- barium rhodium iridium oxide (BaRhIrO₆) (P312): DFT-r2SCAN shear modulus 33.9 GPa, Young modulus 91.0 GPa, Poisson ratio (ν) 0.34, crystal density 6.54 g/cm^3, bulk modulus under hydrostatic loading 82.4 GPa, universal anisotropy index A^U 1.7
- scandium rhenium oxide (Sc₆ReO₁₂) (R-3): r2SCAN+rVV10 shear modulus 72 GPa, Young modulus 191 GPa
- Sc-Mg-Ga compound Sc₂MgGa (P4/mmm): DFT-r2SCAN shear modulus 34.0 GPa, Young modulus 87.1 GPa, Poisson ratio (ν) 0.28, crystal density 3.74 g/cm^3, bulk modulus under hydrostatic loading 66.3 GPa, universal anisotropy index A^U 5.8
- La12InSi6 (Im-3): DFT-r2SCAN shear modulus 15.7 GPa, Young modulus 41.7 GPa, Poisson ratio (ν) 0.33, crystal density 5.48 g/cm^3, bulk modulus under hydrostatic loading 41.0 GPa, universal anisotropy index A^U 0.92
- ScGeAsO₆ (P312): DFT-r2SCAN shear modulus 110 GPa, Young modulus 278 GPa
- LaMoBO₆ (P2₁/c): DFT-r2SCAN shear modulus 37.3 GPa, Young modulus 99.8 GPa, Poisson ratio (ν) 0.34, crystal density 4.90 g/cm^3, bulk modulus under hydrostatic loading 102 GPa, universal anisotropy index A^U 0.73
- Hf-V-Rh compound HfVRh₆ (P4/mmm): DFT-r2SCAN shear modulus 143 GPa, Young modulus 363 GPa, Poisson ratio (ν) 0.27, crystal density 12.4 g/cm^3, bulk modulus under hydrostatic loading 258 GPa, universal anisotropy index A^U 0.42
- scandium bismuth selenide (Sc₂BiSe) (I4₁/amd): DFT-r2SCAN shear modulus 42 GPa, Young modulus 105 GPa
- MgMo2O7 (Pa-3): r2SCAN+U shear modulus 22 GPa, Young modulus 53 GPa
- vanadium nickel germanide (VNiGe) (Pnma): DFT-r2SCAN shear modulus 86 GPa, Young modulus 218 GPa
- scandium aluminum fluoride (ScAlF₆) (R-3): DFT-r2SCAN shear modulus 39 GPa, Young modulus 74 GPa
- zirconium tin oxide (Zr₃SnO) (Cmcm): DFT-r2SCAN shear modulus 53.5 GPa, Young modulus 143 GPa, Poisson ratio (ν) 0.34, crystal density 7.45 g/cm^3, bulk modulus under hydrostatic loading 144 GPa, universal anisotropy index A^U 1.5
- Sc2ZnN (P63/mmc): DFT-r2SCAN shear modulus 54 GPa, Young modulus 138 GPa
- NaLiTe (P4/nmm): DFT-r2SCAN shear modulus 16 GPa, Young modulus 39 GPa
- calcium hafnium vanadium oxide (Ca₂HfVO₆) (C2/m): r2SCAN+U shear modulus 91.5 GPa, Young modulus 235 GPa, Poisson ratio (ν) 0.28, crystal density 5.69 g/cm^3, bulk modulus under hydrostatic loading 181 GPa, universal anisotropy index A^U 0.28
- barium magnesium hafnium oxide (BaMg₂Hf₂O₇) (I4/mmm): DFT-r2SCAN shear modulus 103 GPa, Young modulus 254 GPa, Poisson ratio (ν) 0.24, crystal density 7.16 g/cm^3, bulk modulus under hydrostatic loading 160 GPa, universal anisotropy index A^U 0.12